Computed values

LiSbTeO6 in R3 / r²SCAN / volume of the conventional unit cell (hexagonal axes): 296.5 Å³ / number of formula units Z: 3 / volume per atom: 10.98 Å³
Zn3CdIn2P2N8 in P1 / HSE / conventional cell volume (16 atoms): 191.3 Å³
In7AlSb8 in F-43m / r2SCAN+rVV10 / unit cell volume: 2170 Å³ / number of atoms in the cell: 64
Mg2CdZnSeS3 in Pm / r²SCAN / unit cell volume: 186.9 Å³ / number of formula units Z: 1